Calculated properties

Task: estimate the DFT-r2SCAN result for MgCrO4 (C2/m, monoclinic).
Answer: average phonon frequency of the Mg atoms 298 cm-1, average phonon frequency of the Cr atoms 456 cm-1 and average phonon frequency of the O atoms 451 cm-1

Q: What does DFT-r2SCAN give for CoAs2 (P21/c)?
A: The phonon band center is 219 cm-1, the Debye characteristic temperature from the first moment of the phonon spectrum is 420 K, the maximum phonon gap is 0 cm-1, the zero-point energy is 40.7 meV atom⁻¹ and the cV(298 K) is 0.325 J/g·K.

Q: What does DFT-r2SCAN give for Ba4InSbO8 (Cmmm, orthorhombic)?
A: The average phonon frequency of the Ba atoms is 105 cm-1, the average phonon frequency of the In atoms is 183 cm-1, the average phonon frequency of the Sb atoms is 244 cm-1 and the average phonon frequency of the O atoms is 355 cm-1.

Q: What does DFT-r2SCAN give for ZnBeO2 (I-42d, tetragonal)?
A: The average phonon frequency of the Zn atoms is 195 cm-1, the average phonon frequency of the Be atoms is 649 cm-1 and the average phonon frequency of the O atoms is 506 cm-1.

Task: estimate the DFT-r2SCAN result for PrAsO4 (I41/a, tetragonal).
Answer: average phonon frequency of the Pr atoms 143 cm-1, average phonon frequency of the As atoms 333 cm-1 and average phonon frequency of the O atoms 459 cm-1

Task: estimate the DFT-r2SCAN result for CrN (P63/mmc, hexagonal).
Answer: average phonon frequency of the Cr atoms 291 cm-1 and average phonon frequency of the N atoms 555 cm-1

Task: estimate the r2SCAN+rVV10 result for Ba2Te3 (P-1, triclinic).
Answer: average phonon frequency of the Ba atoms 76 cm-1 and average phonon frequency of the Te atoms 82 cm-1

Task: estimate the DFT-r2SCAN result for full-Heusler Ni2HfSn.
Answer: average phonon frequency of the Ni atoms 123 cm-1, average phonon frequency of the Hf atoms 122 cm-1 and average phonon frequency of the Sn atoms 145 cm-1

Q: What does r2SCAN+rVV10 give for BaP3 (P21/c, monoclinic)?
A: The average phonon frequency of the Ba atoms is 79 cm-1 and the average phonon frequency of the P atoms is 267 cm-1.

Q: What does DFT-r2SCAN give for SrRh2Ge2 (I4/mmm)?
A: The average phonon frequency of the Sr atoms is 119 cm-1, the average phonon frequency of the Rh atoms is 166 cm-1 and the average phonon frequency of the Ge atoms is 186 cm-1.

Task: estimate the DFT-r2SCAN result for Ba3W2O9 (R-3c, rhombohedral).
Answer: average phonon frequency of the Ba atoms 92 cm-1, average phonon frequency of the W atoms 187 cm-1 and average phonon frequency of the O atoms 427 cm-1

Q: What does r2SCAN+U give for Fe3Si2O8 (P21/c, monoclinic)?
A: The average phonon frequency of the Fe atoms is 234 cm-1, the average phonon frequency of the Si atoms is 573 cm-1 and the average phonon frequency of the O atoms is 494 cm-1.

Q: What does DFT-r2SCAN give for Ba3ZrNb2O9 (P-3m1, trigonal)?
A: The average phonon frequency of the Ba atoms is 102 cm-1, the average phonon frequency of the Zr atoms is 229 cm-1, the average phonon frequency of the Nb atoms is 241 cm-1 and the average phonon frequency of the O atoms is 379 cm-1.

Q: What does r2SCAN+U give for Ag2CrF6 (P-1, triclinic)?
A: The phonon band center is 237 cm-1, the Debye characteristic temperature from the first moment of the phonon spectrum is 455 K, the maximum phonon gap is 54 cm-1, the zero-point energy is 44.1 meV atom⁻¹ and the cV(298 K) is 0.511 J/g·K.

Q: What does r2SCAN+rVV10 give for MgHgSe2 (P-4m2)?
A: The average phonon frequency of the Mg atoms is 247 cm-1, the average phonon frequency of the Hg atoms is 59 cm-1 and the average phonon frequency of the Se atoms is 141 cm-1.

Q: What does r2SCAN+rVV10 give for ordered Cd0.5Zn0.5SnSb2 (I-4, tetragonal)?
A: The average phonon frequency of the Cd atoms is 100 cm-1, the average phonon frequency of the Zn atoms is 138 cm-1, the average phonon frequency of the Sn atoms is 125 cm-1 and the average phonon frequency of the Sb atoms is 120 cm-1.

Q: What does DFT-r2SCAN give for SrCaZnP2 (Cmc21)?
A: The average phonon frequency of the Sr atoms is 111 cm-1, the average phonon frequency of the Ca atoms is 196 cm-1, the average phonon frequency of the Zn atoms is 134 cm-1 and the average phonon frequency of the P atoms is 239 cm-1.

Q: What does DFT-r2SCAN give for fluorite-type TmH2?
A: The average phonon frequency of the Tm atoms is 111 cm-1 and the average phonon frequency of the H atoms is 1079 cm-1.

Q: What does DFT-r2SCAN give for In7GeIrO8 (F-43m, cubic)?
A: The average phonon frequency of the In atoms is 144 cm-1, the average phonon frequency of the Ge atoms is 285 cm-1, the average phonon frequency of the Ir atoms is 166 cm-1 and the average phonon frequency of the O atoms is 407 cm-1.

Q: What does r2SCAN+U give for Mn(SO2)2(AsF6)2 (Fdd2, orthorhombic)?
A: The average phonon frequency of the Mn atoms is 183 cm-1, the average phonon frequency of the As atoms is 345 cm-1, the average phonon frequency of the S atoms is 392 cm-1, the average phonon frequency of the O atoms is 419 cm-1 and the average phonon frequency of the F atoms is 339 cm-1.

Q: What does DFT-r2SCAN give for CaGa2Se2S2 (Cccm, orthorhombic)?
A: The average phonon frequency of the Ca atoms is 125 cm-1, the average phonon frequency of the Ga atoms is 181 cm-1, the average phonon frequency of the Se atoms is 149 cm-1 and the average phonon frequency of the S atoms is 238 cm-1.

Task: estimate the r2SCAN+rVV10 result for ScBr3 (R-3, rhombohedral).
Answer: average phonon frequency of the Sc atoms 214 cm-1 and average phonon frequency of the Br atoms 111 cm-1

Task: estimate the r2SCAN+U result for TbVO3 (Pnma).
Answer: average phonon frequency of the Tb atoms 135 cm-1, average phonon frequency of the V atoms 312 cm-1 and average phonon frequency of the O atoms 436 cm-1

Task: estimate the r2SCAN+rVV10 result for FeNbS5 (P21/m).
Answer: average phonon frequency of the Fe atoms 164 cm-1, average phonon frequency of the Nb atoms 212 cm-1 and average phonon frequency of the S atoms 258 cm-1

Task: estimate the DFT-r2SCAN result for Li(O2)4 (R-3m, rhombohedral).
Answer: phonon band center 358 cm-1, Debye characteristic temperature from the first moment of the phonon spectrum 687 K, maximum phonon gap 905 cm-1, zero-point energy 66.6 meV atom⁻¹ and cV(298 K) 1.33 J/g·K

Task: estimate the DFT-r2SCAN result for KAgNpS3 (Cmcm, orthorhombic).
Answer: average phonon frequency of the K atoms 91 cm-1, average phonon frequency of the Ag atoms 96 cm-1, average phonon frequency of the Np atoms 100 cm-1 and average phonon frequency of the S atoms 222 cm-1

Task: estimate the DFT-r2SCAN result for Y5Ge2O12 (C2/m, monoclinic).
Answer: phonon band center 340 cm-1, Debye characteristic temperature from the first moment of the phonon spectrum 653 K, maximum phonon gap 9 cm-1, zero-point energy 63.3 meV atom⁻¹ and cV(298 K) 0.476 J/g·K

Task: estimate the r2SCAN+U result for CrSbO4 (Cmmm).
Answer: average phonon frequency of the Cr atoms 320 cm-1, average phonon frequency of the Sb atoms 243 cm-1 and average phonon frequency of the O atoms 493 cm-1

Q: What does r2SCAN+rVV10 give for MgIn2S4 (I-42m, tetragonal)?
A: The average phonon frequency of the Mg atoms is 261 cm-1, the average phonon frequency of the In atoms is 126 cm-1 and the average phonon frequency of the S atoms is 245 cm-1.

Q: What does DFT-r2SCAN give for Ho2CoIn8 (P4/mmm, tetragonal)?
A: The average phonon frequency of the Ho atoms is 98 cm-1, the average phonon frequency of the Co atoms is 167 cm-1 and the average phonon frequency of the In atoms is 104 cm-1.

Q: What does DFT-r2SCAN give for Zr3O (R32, rhombohedral)?
A: The average phonon frequency of the Zr atoms is 169 cm-1 and the average phonon frequency of the O atoms is 409 cm-1.

Q: What does DFT-r2SCAN give for MgInF5 (C2/c, monoclinic)?
A: The average phonon frequency of the Mg atoms is 357 cm-1, the average phonon frequency of the In atoms is 179 cm-1 and the average phonon frequency of the F atoms is 294 cm-1.